Simulation summary

formula & space group & theory & orbital moment μ$_{L}$ of Cr for b-axis magnetisation [μ_B] \\
\hline
YCrF$_{6}$ & No. 12 & r2SCAN + spin-orbit coupling & -0.028 \\